Calculated properties

1. C12H12Dy2N2O16 (P-1): r2SCAN+rVV10 electron effective mass along the b axis 2.9 m0
2. Sc2NiIr5B2 (P4/mbm): r2SCAN D(EF) 0.31 per eV per atom
3. As4Fe4HfZr2 (Pm, monoclinic): r2SCAN average net Bader charge per Hf atom 1.58 e, average net Bader charge per Zr atom 1.48 e, average net Bader charge per Fe atom 0.14 e, average net Bader charge per As atom -1.27 e
4. AuHfNi (Pnma, orthorhombic): r2SCAN bulk elastic modulus 175 GPa
5. Cs2Cu2SSe (Amm2): r2SCAN theoretical bandgap 1.79 eV
6. ordered GaSb0.125As0.875 (F-43m, cubic), substitutional Cr impurity at the Ga site, 16e position (0.13, 0.13, 0.13), grown under conditions most conducive to this defect: r2SCAN with HSE06 band edges defect formation energy at the valence band maximum (q = 0) 1.19 eV, defect formation energy at the valence band maximum (q = -1) 1.98 eV
7. Ir2Si2U (P4/nmm, tetragonal): PBEsol+SOC (remark: not the ground state) net spin moment 0.15 μB/atom
8. (10-10)-oriented Pt2Sc3 surface (P-3m1, trigonal), 11.8 Å thick film: PBEsol specific surface energy 1.83 J/m2
9. La4Sb2N2Se (C2/m): r2SCAN+rVV10 reflectance (λ = 450 nm) 34 %, reflectance (λ = 550 nm) 32 %, reflectance (λ = 633 nm) 29 %, reflectance (λ = 650 nm) 29 %
10. Sc4Sb2O (I4/mmm): r2SCAN EFG tensor eigenvalue Vzz for Sb 0.18 ×10²¹ V/m², Sb quadrupolar asymmetry parameter ηQ 0.00, unsigned quadrupole coupling constant (QCC) of Sb 2.32 MHz, highest ν_NQR(Sb) 0.695 MHz, EFG tensor eigenvalue Vzz for O 4.01 ×10²¹ V/m², O quadrupolar asymmetry parameter ηQ 0.00
11. Lu6O12W (R-3, rhombohedral), at a temperature of 300 K: r2SCAN frequency below which phonons contribute 50% of κL in 100 nm grains 59 cm^-1, frequency below which phonons contribute 90% of κL in 100 nm grains 246 cm^-1
12. Y4InC2S (P-6m2): r2SCAN Y 4d PDOS at EF (states/eV/Y atom) 0.30, In 5s PDOS at EF (states/eV/In atom) 0.047, In 5p PDOS at EF (states/eV/In atom) 1.35, C 2p PDOS at EF (states/eV/C atom) 0.065, S 3p PDOS at EF (states/eV/S atom) 0.005